Computed values

Mg6GaSn (P4/mmm) | DFT (PBEsol) | unit-cell volume 168.4 Å³ | number of atoms in the cell 8
ordered In₁.₅Al₀.₅Se₃ (R3, no. 146) | DFT (PBEsol) | unit-cell volume (hexagonal axes, 30 atoms) 722.1 Å³
MgTiO₃ (C2/m, no. 12) | DFT (PBE) | unit-cell volume 236.6 Å³ | number of formula units Z 4
ZrTaN₂ (P6̄m2, no. 187) | r2SCAN meta-GGA | unit-cell volume (Z = 1) 44.94 Å³